First-principles data

- C16H13BrO2S (space group P-1): r²SCAN+rVV10 mh* at 14° from [01−1] 1.7 mₑ, hole eff. mass (13° from bc-plane normal) 4.2 mₑ, mh* at 19° from [011] 14 mₑ
- CoRh4Al5 (space group P4/mmm): r2SCAN meta-GGA (remark: metallic, and in good metals electrons carry most of the heat) B/G ratio 1.72, longitudinal acoustic velocity 6.87 km/s, S-wave velocity VS 3.93 km/s, mean sound velocity vm 4.37 km/s, Debye temperature 555 K, theoretical minimum κL 1.5 W/(m K)
- C18H48Ge4Si (space group R3): r²SCAN+rVV10 energy above the convex hull 68 meV atom⁻¹, energy of cohesion 3.99 eV/atom, D_calc 1.52 g/cc
- VSbO5 (space group C2/c): HISS softest optical mode frequency at q = 0 (negative if unstable) 41.84 cm⁻¹
- Sr2Cu(SeO3)2Cl2 (space group P21/c): r²SCAN shifted to the HSE06 gap n∞ 1.82, high-frequency dielectric constant ε∞ 3.30, real refractive index (589 nm) 1.85, double refraction at long wavelengths 0.097, birefringence Δn at 589 nm 0.110, constringence 39
- Ti2VO2(PO4)2 (space group P21/c): r²SCAN+U mean local plus induced spin moment per V atom 3 μ_B
- CuCrGeS4 (space group Imma), calculated at 600 K: r2SCAN meta-GGA lattice thermal conductivity (kL) 4.3 W/(m K), lattice thermal conductivity without isotope scattering 4.3 W/(m K), lattice thermal conductivity of a polycrystal with 100 nm grains 2.6 W/(m K), thermal diffusivity of the lattice 1.9 mm²/s, CV per unit volume 2.30 MJ/(m³ K), anharmonic phonon linewidth as a percentage of phonon frequency (weighted by heat capacity) 3.2
- CsBa2IO6 (space group R-3): r2SCAN meta-GGA energy above the convex hull 77 meV atom⁻¹, energy of cohesion 4.15 eV/atom, D_calc 5.63 g/cc, formation energy per atom including spin-orbit coupling -1.834 eV/atom
- half-Heusler MnAuSn, Vac_Mn× defect, under manganese-rich conditions: r2SCAN meta-GGA defect formation enthalpy ΔHf 1.28 eV
- BiPdSbO6 (space group P312), gap: HSE06, wavelength: 193, period: 100, width: 30, height: 150: Meep, on r²SCAN with the gap of HSE06 WGP extinction ratio at 193 nm 30.9 dB, transmission of the wire grid at 193 nm 28 %
- MgYAg2 (space group Fm-3m): HSE06 hybrid DFT near-Fermi-level density of states (DOS, window half-width ≈ 0.2 eV) 0.663 states/eV per atom, Fermi velocity averaged over the Fermi surface 6.033 10⁵ m/s
- LiSr2RuO6 (space group I4/m): N12 magnetic moment per atom 0.06 μB per atom
- Ba12P5N2 (space group C2/m): r²SCAN+rVV10 pressure derivative of the band gap -11.6 meV/GPa, calculated volume deformation potential of the band gap aV 0.36 eV, calculated change in the smallest direct energy gap per unit volumetric strain 0.90 eV, d(log moment)/d(log volume) 0.09, hydrostatic bulk modulus 31.2 GPa
- Rb2VF6 (space group Immm): r²SCAN with spin–orbit coupling magnetic polarization J (spin only) 0.08 T
- RuPt2Au (space group R-3m): r2SCAN meta-GGA (remark: metallic, and in good metals electrons carry most of the heat) B/G ratio 3.39, longitudinal acoustic velocity 4.24 km/s, S-wave velocity VS 1.95 km/s, mean sound velocity vm 2.20 km/s, Debye temperature 263 K, theoretical minimum κL 0.73 W/(m K)
- NiRh5Zn6 (space group Immm): r2SCAN meta-GGA lightness (L*) 78, a* value -2, CIELAB b* 1, colour coordinate C* (CIELAB) 2